Computed values

crystal & symmetry & method & result \\
\hline
WMoS6 & P4/mmm, tetragonal & LDA & unit cell volume 196.5 Å³; number of formula units Z 1 \\
AlYO3 & P3m1, trigonal & MS2 & volume of the unit cell 60.04 Å³; number of formula units Z 1 \\
AlGa3Se4F4 & P3m1, trigonal & r²SCAN+D3(BJ) & cell volume V (12 atoms) 255.8 Å³ \\
Ga2NP & R-3m & PBEsol & cell volume (hexagonal axes) 154.4 Å³; number of atoms in the cell 12; volume per atom 12.87 Å³ \\
ZrAgNi4 & F-43m & PBEsol & unit-cell volume 306.8 Å³; number of atoms in the cell 24 \\
WOI2 & P-1, triclinic & HSE06+D3 & unit cell volume 1486 Å³; number of formula units Z 12 \\
B2O2NH & Cc, monoclinic & HSE06 & unit cell volume (Z = 4) 152.6 Å³; volume per atom 6.360 Å³ \\
LaPdGa2Si & Imm2, orthorhombic & r²SCAN+SOC & conventional cell volume (10 atoms) 189.8 Å³ \\